First-principles data

Q: What does r2SCAN meta-GGA give for NaBaP3O6N3H3 [C2/m]?
A: The vibrational entropy (50 K) is 26 J/(mol K), the vibrational entropy (100 K) is 78 J/(mol K), the vibrational entropy (200 K) is 180 J/(mol K), the vibrational entropy (298 K) is 267 J/(mol K), the vibrational entropy (600 K) is 471 J/(mol K) and the vibrational entropy (1000 K) is 653 J/(mol K).